rubidium vanadium selenide (Rb₂VSe₃) (space group C2/m)
functional: r2SCAN
average V spin magnetic moment within the atomic sphere: 0.49 μB